common salt by DFT (PBE) => volume of the unit cell (Z = 4) 185.3 Å³
Ba2Ag5Sn3 (Ibam) by r2SCAN+rVV10 => volume of the conventional unit cell 1032 Å³, number of atoms in the cell 40
TaFe2B (Cmcm) by hybrid DFT (HSE06) (remark: doubtful) => conventional cell volume 185.4 Å³, number of atoms in the cell 16
MoAg (Pmma) by EAM (force field) => cell volume (Z = 2) 69.61 Å³
Cs2CdSbH (P21/m) by DFT (LDA) => conventional cell volume 347.0 Å³, number of formula units Z 2
Pd2Cd3HgAl2 (Pm) by MACE-MPA-0 (machine-learned potential) => unit cell volume (8 atoms) 156.3 Å³
Co3Pt (P-6m2) by BEEF-vdW => unit cell volume 50.22 Å³, number of atoms in the cell 4, volume per atom 12.56 Å³
ScGaTi4Nb2O16 (P2) by DFT (r2SCAN) => volume of the unit cell 256.6 Å³, number of formula units Z 1
antiperovskite Sc3AlC (Pm-3m) by DFT (PBEsol) => unit-cell volume (Z = 1) 89.39 Å³
SrRu2Sn2 (I4/mmm) by DFT (LDA) => unit cell volume 219.3 Å³, number of formula units Z 2
Co2HfSi (P63/mmc) by r2SCAN+rVV10 => volume of the conventional unit cell (8 atoms) 106.5 Å³
CuGe (P63/mmc) by DFT (r2SCAN) => unit cell volume (4 atoms) 61.04 Å³
TcC in the tungsten carbide structure by DFT (r2SCAN) => cell volume (2 atoms) 19.54 Å³, volume per atom 9.770 Å³
lead zirconate titanate 50/50 (P4mm) by MACE-MPA-0 (machine-learned potential) => unit-cell volume (10 atoms) 146.8 Å³
TiIrAuZn (P4mm) by DFT (r2SCAN) => unit-cell volume 61.20 Å³, number of atoms in the cell 4
Y5TeS4 (C2/m) by DFT (r2SCAN) => cell volume V 453.4 Å³, number of formula units Z 2
PuIn2 (Cmmm) by PET-OMat-S (machine-learned potential) (remark: not the ground state) => volume of the unit cell 153.4 Å³, number of atoms in the cell 6, volume per atom 25.57 Å³
TaSn2 (P6422) by DFT (r2SCAN) => volume of the conventional unit cell (9 atoms) 184.9 Å³
Na2BaSn (Pmmn) by DFT (PBE) => unit cell volume 291.6 Å³, number of formula units Z 2
K5RbS6 (Amm2) by PBE+D3 => unit-cell volume (24 atoms) 744.0 Å³, volume per atom 31.00 Å³
ScInN2 (P4/mmm) by DFT (PBEsol) => volume of the unit cell 47.62 Å³, number of formula units Z 1, volume per atom 11.90 Å³
RbTcF6 (Fm-3m) by SevenNet-0 (machine-learned potential) => volume of the unit cell (32 atoms) 853.3 Å³, volume per atom 26.67 Å³
alunite (KAl3(SO4)2(OH)6) by RPBE => unit cell volume (hexagonal axes) 830.7 Å³, number of formula units Z 3
Ba5TlBi2 (I4/mcm) by DFT (r2SCAN) => cell volume V (Z = 4) 1407 Å³, volume per atom 43.97 Å³